Calculations on AlWMoNb3 (space group Cm, No. 8) with DFT-r2SCAN yield a unit cell volume of 203.0 Å³ and a number of atoms in the cell of 12.